First-principles data

With r2SCAN+U, we obtain for MgMn3F8 (Pm-3m) an energy above hull of 68 meV/atom and a density of 4.23 g/cm³.